Computed values

monolayer PbO stacked on monolayer BiITe | HSE06 with r2SCAN's spin-orbit shift | calculated Eg(PbO): 3.56 eV